Computed values

crystal  symmetry  case  measured  theory  remark  result
P$_9$V$_5$  #8  -  -  r2SCAN meta-GGA  -  density 4.69 g/cm³; energy above competing phases 14 meV/atom; cohesive energy 4.53 eV/atom; states at Fermi level 0.13 per eV per atom
calcite-type MnCO3  -  -  density 3.7 g/cm³ (hexagonal, 298 K)  r²SCAN+U  -  density 3.69 g/cm³; energy above competing phases -161 meV/atom
AlCuHg$_2$S$_4$  #82  -  -  r2SCAN meta-GGA  -  density 5.91 g/cm³; energy above competing phases 17 meV/atom; cohesive energy 3.11 eV/atom
As$_4$Fe$_2$IrNiTaTi$_3$  #25  -  -  r2SCAN meta-GGA  -  density 8.89 g/cm³; energy above competing phases 39 meV/atom; cohesive energy 5.23 eV/atom
BFe$_5$  #187  -  -  r2SCAN meta-GGA  -  density 7.24 g/cm³; energy above competing phases 318 meV/atom; cohesive energy 4.72 eV/atom; states at Fermi level 0.82 per eV per atom
Sr2RuPdZn  Imm2  -  -  r2SCAN meta-GGA  -  density 6.413 g/cm³; mean distance to the nearest neighbour 2.802 Å; lattice constant a 4.321 Å; lattice constant b 9.359 Å; lattice constant c 5.739 Å; mean distance from the Sr site to its 15 nearest neighbours 3.441 Å
Ca$_3$In$_2$O$_6$  #63  treated as non-magnetic  -  r2SCAN meta-GGA  -  density 5.09 g/cm³; cohesive energy 5.13 eV/atom
SrC2-II  C2/c  -  SrC2 (tetragonal, I4/mmm): density 3.2 g/cm³  r2SCAN meta-GGA  -  density 3.21 g/cm³; energy above competing phases 7 meV/atom; cohesive energy 5.82 eV/atom
a-Fe$_{57}$B$_{22}$Ni$_{14}$Si$_7$  -  -  -  r2SCAN meta-GGA  a learned potential made the glass  density 7.196 g/cm³; mean coordination 12.07; mean bond length 2.443 Å; formation energy -0.049 eV/atom
W2SiO6  P21/c  -  -  r²SCAN+U  -  density 7.95 g/cm³; energy above competing phases 111 meV/atom
Sr$_3$Te$_4$  #12  -  -  r²SCAN+rVV10  -  density 4.82 g/cm³; energy above competing phases 229 meV/atom; cohesive energy 3.76 eV/atom
AuGaO$_5$Si  #51  -  -  r2SCAN meta-GGA  -  density 5.91 g/cm³; energy above competing phases 157 meV/atom; cohesive energy 4.82 eV/atom
antiperovskite Ca$_3$OSn  #221  -  -  r²SCAN+rVV10  -  density 3.83 g/cm³; energy above competing phases -68 meV/atom; cohesive energy 4.44 eV/atom
Bi4Se5  P-3m1  -  -  r²SCAN+rVV10  -  density 7.90 g/cm³; energy above competing phases 107 meV/atom; cohesive energy 2.93 eV/atom; states at Fermi level 0.37 per eV per atom
BaBiSe$_3$  #19  -  -  r2SCAN meta-GGA  -  density 6.20 g/cm³; energy above competing phases -4 meV/atom; cohesive energy 3.59 eV/atom
amorphous Si87Ca13 oxynitride with 14% N  -  -  -  r²SCAN+rVV10  a learned potential made the glass  density 2.434 g/cm³; Young's modulus 84.600 GPa; mean coordination of the cations 4.216; mean bond length 1.783 Å; formation energy -2.697 eV/atom
Rh7Sn  P4/mmm  -  -  r2SCAN meta-GGA  -  density 12.07 g/cm³; energy above competing phases 22 meV/atom; cohesive energy 5.26 eV/atom; states at Fermi level 1.16 per eV per atom
CoGeTe  #146  -  -  r2SCAN meta-GGA  -  density 7.66 g/cm³; energy above competing phases 255 meV/atom; cohesive energy 3.51 eV/atom; states at Fermi level 0.50 per eV per atom
RhRu$_3$  #166  -  -  r2SCAN meta-GGA  -  density 12.43 g/cm³; energy above competing phases 5 meV/atom; cohesive energy 6.07 eV/atom; states at Fermi level 0.88 per eV per atom
Pd$_3$Si$_3$Ti  #15  -  -  r2SCAN meta-GGA  -  density 7.33 g/cm³; energy above competing phases 77 meV/atom; cohesive energy 5.02 eV/atom; states at Fermi level 0.40 per eV per atom
AlB$_2$  #191  -  density 3.19 g/cm³ (hexagonal, X-ray)  r2SCAN meta-GGA  -  density 3.18 g/cm³; energy above competing phases 18 meV/atom; cohesive energy 5.37 eV/atom; states at Fermi level 0.12 per eV per atom
Ba$_6$N$_6$ORe$_2$  #148  -  -  r2SCAN meta-GGA  -  density 6.48 g/cm³; energy above competing phases 2 meV/atom; cohesive energy 5.07 eV/atom; states at Fermi level 0.59 per eV per atom
AuCu$_4$O$_4$P  #2  -  -  r²SCAN+rVV10  -  density 7.76 g/cm³; energy above competing phases 48 meV/atom; cohesive energy 4.60 eV/atom; states at Fermi level 0.19 per eV per atom
SnZr  #63  -  -  r2SCAN meta-GGA  -  density 7.537 g/cm³; mean distance to the nearest neighbour 2.889 Å; lattice constant a 4.085 Å; lattice constant b 10.74 Å; lattice constant c 4.218 Å; mean distance from the Sn site to its 9 nearest neighbours 3.016 Å